Calculations on amorphous (SnO2)0.889(In2O3)0.111 with r2SCAN+rVV10 (remark: a learned potential made the glass) yield a vibrational entropy (300 K) of 2.43 k_B per atom and a phonon zero-point energy of 67.2 meV/atom.
With r2SCAN+rVV10, we obtain for amorphous Si0.76B0.24O0.752N0.752 (remark: a learned potential made the glass) a vibrational entropy (300 K) of 1.34 k_B per atom and a phonon zero-point energy of 115 meV/atom.
Calculations on amorphous Co67B24Si9 with r2SCAN (remark: a learned potential made the glass) yield a vibrational entropy (300 K) of 2.75 k_B per atom and a phonon zero-point energy of 54.6 meV/atom.
Calculations on amorphous Co77B23 with r2SCAN (remark: a learned potential made the glass) yield a vibrational entropy (300 K) of 2.92 k_B per atom and a phonon zero-point energy of 50.4 meV/atom.
With r2SCAN+rVV10, we obtain for amorphous Hf0.61Ba0.39O0.739N0.581 (remark: a learned potential made the glass) a vibrational entropy (300 K) of 3.08 k_B per atom and a phonon zero-point energy of 57.5 meV/atom.
With r2SCAN+rVV10, we obtain for amorphous La41Si40Zr19 oxide (remark: a learned potential made the glass) a vibrational entropy (300 K) of 2.37 k_B per atom and a phonon zero-point energy of 76.4 meV/atom.
Calculations on amorphous Fe72Co18P10 with r2SCAN (remark: a learned potential made the glass; some cells are partly ordered) yield a vibrational entropy (300 K) of 3.48 k_B per atom and a phonon zero-point energy of 38.4 meV/atom.
Calculations on amorphous 55.1Al2O3·31.8Li2O·13.1SiO2 with r2SCAN+rVV10 (remark: a learned potential made the glass) yield a vibrational entropy (300 K) of 1.72 k_B per atom and a phonon zero-point energy of 88.3 meV/atom.
Calculations on amorphous Ge26Si7Te67 with r2SCAN+rVV10 (remark: a learned potential made the glass) yield a vibrational entropy (300 K) of 5.50 k_B per atom and a phonon zero-point energy of 22.7 meV/atom.
Calculations on amorphous As30Si24Te26Se20 with r2SCAN+rVV10 (remark: a learned potential made the glass) yield a vibrational entropy (300 K) of 4.55 k_B per atom and a phonon zero-point energy of 33.2 meV/atom.
Calculations on amorphous Co74Zr11Al10Si5 with r2SCAN (remark: a learned potential made the glass) yield a vibrational entropy (300 K) of 3.58 k_B per atom and a phonon zero-point energy of 37.2 meV/atom.
Calculations on amorphous 61Ta2O5·39Bi2O3 with r2SCAN+rVV10 (remark: a learned potential made the glass) yield a vibrational entropy (300 K) of 2.80 k_B per atom and a phonon zero-point energy of 64.3 meV/atom.
With r2SCAN+rVV10, we obtain for amorphous B49C24N10H17 (at.%, 2.634 g/cm3) (remark: a learned potential made the glass; the glass is under strong stress) a vibrational entropy (300 K) of 0.639 k_B per atom and a phonon zero-point energy of 170 meV/atom.
With r2SCAN+rVV10, we obtain for an amorphous solid of 11.0% Si, 89.0% Te by atoms (remark: a learned potential made the glass) a vibrational entropy (300 K) of 5.87 k_B per atom and a phonon zero-point energy of 20.6 meV/atom.
With r2SCAN+rVV10, we obtain for amorphous 47.1TiO2·32.5ZnO·15.7BaO·4.7Ta2O5 (remark: a learned potential made the glass) a vibrational entropy (300 K) of 2.53 k_B per atom and a phonon zero-point energy of 66.5 meV/atom.
With r2SCAN+rVV10, we obtain for amorphous Si42C41H17 (at.%, 1.916 g/cm3) (remark: a learned potential made the glass) a vibrational entropy (300 K) of 1.202 k_B per atom and a phonon zero-point energy of 123 meV/atom.
With r2SCAN, we obtain for amorphous Fe74.8Co5Nb2Ag0.2B18 (remark: a learned potential made the glass) a vibrational entropy (300 K) of 3.04 k_B per atom and a phonon zero-point energy of 47.2 meV/atom.
Calculations on amorphous Fe60Co29Nb11 with r2SCAN (remark: a learned potential made the glass; some cells are partly ordered) yield a vibrational entropy (300 K) of 3.62 k_B per atom and a phonon zero-point energy of 35.7 meV/atom.
With r2SCAN+rVV10, we obtain for amorphous Ge5Sb8Te37S50 (remark: a learned potential made the glass) a vibrational entropy (300 K) of 4.86 k_B per atom and a phonon zero-point energy of 30.0 meV/atom.
With r2SCAN+rVV10, we obtain for amorphous (In2O3)0.396(SnO2)0.507(Ga2O3)0.097 (remark: a learned potential made the glass) a vibrational entropy (300 K) of 2.55 k_B per atom and a phonon zero-point energy of 64.7 meV/atom.
With r2SCAN+rVV10, we obtain for amorphous 83SiO2·13.5Al2O3·3.5B2O3 (remark: a learned potential made the glass) a vibrational entropy (300 K) of 1.70 k_B per atom and a phonon zero-point energy of 103 meV/atom.
With r2SCAN+rVV10, we obtain for amorphous Al0.52B0.48O0.614N0.59 (remark: a learned potential made the glass) a vibrational entropy (300 K) of 1.31 k_B per atom and a phonon zero-point energy of 114 meV/atom.
With r2SCAN+rVV10, we obtain for amorphous B52C48 (2.981 g/cm3) (remark: a learned potential made the glass; the glass is under strong stress) a vibrational entropy (300 K) of 0.664 k_B per atom and a phonon zero-point energy of 146 meV/atom.
Calculations on amorphous Hf51Ba28Ti21 oxide with r2SCAN+rVV10 (remark: a learned potential made the glass) yield a vibrational entropy (300 K) of 2.73 k_B per atom and a phonon zero-point energy of 63.3 meV/atom.
With r2SCAN+rVV10, we obtain for amorphous Al77Y23 oxide (remark: a learned potential made the glass) a vibrational entropy (300 K) of 1.83 k_B per atom and a phonon zero-point energy of 84.0 meV/atom.
Calculations on amorphous W71Al29 with r2SCAN (remark: a learned potential made the glass; some cells are partly ordered) yield a vibrational entropy (300 K) of 3.99 k_B per atom and a phonon zero-point energy of 34.2 meV/atom.
Calculations on amorphous Si15C85 (2.106 g/cm3) with r2SCAN+rVV10 (remark: a learned potential made the glass) yield a vibrational entropy (300 K) of 0.995 k_B per atom and a phonon zero-point energy of 141 meV/atom.
With r2SCAN+rVV10, we obtain for amorphous 89.5TiO2·5.3Sc2O3·5.3ZrO2 (remark: a learned potential made the glass) a vibrational entropy (300 K) of 2.06 k_B per atom and a phonon zero-point energy of 74.1 meV/atom.
With r2SCAN+rVV10, we obtain for amorphous Si30Te50Se20 (remark: a learned potential made the glass) a vibrational entropy (300 K) of 4.82 k_B per atom and a phonon zero-point energy of 32.2 meV/atom.
With r2SCAN+rVV10, we obtain for amorphous 44.9In2O3·26.1GeO2·18.8SnO2·10.1ZnO (remark: a learned potential made the glass) a vibrational entropy (300 K) of 2.59 k_B per atom and a phonon zero-point energy of 64.9 meV/atom.
Calculations on amorphous In11Sn7S82 with r2SCAN+rVV10 (remark: a learned potential made the glass) yield a vibrational entropy (300 K) of 3.96 k_B per atom and a phonon zero-point energy of 39.4 meV/atom.
With r2SCAN+rVV10, we obtain for amorphous 67ZrO2·25HfO2·8SiO2 (remark: a learned potential made the glass) a vibrational entropy (300 K) of 2.23 k_B per atom and a phonon zero-point energy of 71.2 meV/atom.